crystal	symmetry	system	theory	computed Eg [eV]
BaMgS2O8	R-3, #148	+1.2% isotropic strain within the (10-10) plane	HSE06	8.0